Simulation summary

crystal; symmetry; case; theory; remark; work function φ [eV]
V2W; P-3m1; (10-10) surface, 3.7 Å film; HSEsol; -; 4.34
Ag₄Cu (001) surface; C2/c; t_film = 4.6 Å; LDA; doubtful; 4.97
Sr₃CaRhO₆ (022̄1) surface; R3̄c; O (out of SrCaO₂) termination above Sr; r²SCAN; -; 3.17
Sc₃ZrAl₈ (101̄1) surface; R3m; Al termination above Sc, 3 Al and Zr; r²SCAN; -; 3.97